Formula; Symmetry; Functional; Electronic heat capacity coefficient [mJ/(mol K²)]; observed
TiN; R3m; PBEsol+DMFT; 1.194; TiN (Fm-3m): Sommerfeld coefficient 2.5 mJ/(mol K²) (low-temperature specific heat)
monoclinic Zr2VTe6; C2/m; PBEsol+DMFT; 68.040; -
tetragonal Ni3IrPt4; I4/mmm; PBEsol+DMFT; 58.072; -
tetragonal NbIrAgAl; P4_2/mmc; PBEsol+DMFT; 5.656; -